antimony arsenide (SbAs) [R3m] was studied in r2SCAN+rVV10, where its mass density equals 6.31 g/cm³, its energy relative to competing phases equals -11 meV/atom, its cohesion energy equals 2.94 eV per atom and its density of states at the Fermi level equals 0.09 per eV per atom. When SbAs (allemontite, R-3m) is measured, the density is 6.277 g/cm³ (X-ray cell).
Pd$_4$Sb [I4/m] was studied in r2SCAN meta-GGA, where its mass density equals 11.41 g/cm³, its energy relative to competing phases equals 15 meV/atom, its cohesion energy equals 4.13 eV per atom and its density of states at the Fermi level equals 0.46 per eV per atom.